DFT results

r2SCAN + SOC predicts that electrons in beta-erbium pyrosilicate has a S (300 K, doping 1e+18 cm⁻³) of -405 μV K⁻¹, a S (300 K, doping 1e+19 cm⁻³) of -215 μV K⁻¹ and a S (300 K, doping 1e+20 cm⁻³) of -69 μV K⁻¹. HSE06 + SOC gives electrons in monoclinic LaWBO<sub>6</sub> [P2<sub>1</sub>] a S (300 K, doping 1e+18 cm⁻³) of -686 μV K⁻¹, a S (300 K, doping 1e+19 cm⁻³) of -488 μV K⁻¹, a S (300 K, doping 1e+20 cm⁻³) of -291 μV K⁻¹ and a S (300 K, doping 1e+21 cm⁻³) of -100 μV K⁻¹. HSE06 + SOC predicts that holes in tetragonal MgGa<sub>2</sub>SnAs<sub>4</sub> [I-42m] has a S (300 K, doping 1e+18 cm⁻³) of 448 μV K⁻¹, a S (300 K, doping 1e+19 cm⁻³) of 261 μV K⁻¹, a S (300 K, doping 1e+20 cm⁻³) of 110 μV K⁻¹ and a S (300 K, doping 1e+21 cm⁻³) of 42 μV K⁻¹. r2SCAN + SOC predicts that holes in Rh2(SO4)3 [R-3] (remark: The holes are so heavy that they may hop rather than move in bands, which the calculation assumes) has a S (300 K, doping 1e+18 cm⁻³) of 792 μV K⁻¹, a S (300 K, doping 1e+19 cm⁻³) of 593 μV K⁻¹, a S (300 K, doping 1e+20 cm⁻³) of 395 μV K⁻¹ and a S (300 K, doping 1e+21 cm⁻³) of 195 μV K⁻¹. HSE06 + SOC gives electrons in monoclinic Ba<sub>2</sub>SnSbP [P2<sub>1</sub>/m] a S (300 K, doping 1e+18 cm⁻³) of -324 μV K⁻¹, a S (300 K, doping 1e+19 cm⁻³) of -153 μV K⁻¹ and a S (300 K, doping 1e+20 cm⁻³) of -46 μV K⁻¹. HSE06 + SOC predicts that electrons in β-MoGe2 [I4/mmm] has a S (300 K, doping 1e+18 cm⁻³) of 2 μV K⁻¹, a S (300 K, doping 1e+19 cm⁻³) of 2 μV K⁻¹, a S (300 K, doping 1e+20 cm⁻³) of 0 μV K⁻¹ and a S (300 K, doping 1e+21 cm⁻³) of -30 μV K⁻¹. HSE06 + SOC predicts that holes in tetragonal NaMgSb [P4/nmm] has a S (300 K, doping 1e+18 cm⁻³) of 419 μV K⁻¹, a S (300 K, doping 1e+19 cm⁻³) of 242 μV K⁻¹, a S (300 K, doping 1e+20 cm⁻³) of 143 μV K⁻¹ and a S (300 K, doping 1e+21 cm⁻³) of 55 μV K⁻¹. r2SCAN + SOC predicts that electrons in triclinic CuScW<sub>2</sub>O<sub>8</sub> [P-1] (remark: The undoped crystal's own electrons and holes change the coefficient by 10 μV/K or more up to 10¹⁹ per cm³ at 900 K, and the second set's often at heavier doping and lower temperature too. Those values hang on the gap, and on giving electrons and holes the same relaxation time. r2SCAN usually makes a gap too narrow. HSE06 gives these bands a gap of 2.08 eV) has a S (300 K, doping 1e+18 cm⁻³) of -666 μV K⁻¹, a S (300 K, doping 1e+19 cm⁻³) of -468 μV K⁻¹, a S (300 K, doping 1e+20 cm⁻³) of -273 μV K⁻¹ and a S (300 K, doping 1e+21 cm⁻³) of -107 μV K⁻¹.